First-principles data

## tetragonal PtFe2Nb [No. 123]
r2SCAN with spin–orbit coupling results
spin-only magnetisation: 0.61 T